Simulation summary

inverse spinel Ga₂CoO₄ [Imma]; BLYP (remark: in its own antiferromagnetic order); net magnetic moment 0.00 μB per atom
ZnMn₂C (112̄0) surface [R3̄m], thickness t = 5.6 Å; r2SCAN meta-GGA; net magnetic moment 1.52 μB per atom